We ran r2SCAN on Li2BaSe2 [I4/mmm] and found that its energy above the ground-state hull is 31 meV atom⁻¹, its cohesive energy is 3.83 eV atom⁻¹ and its ρ is 4.44 g/cm³.

We ran r2SCAN on the Sr-Zn-Ga compound Sr3Zn3Ga2 [Cmcm] and found that its elastic tensor component C44 is 18.4 GPa, its elastic tensor component C55 is 30.1 GPa and its elastic tensor component C66 is 24.6 GPa.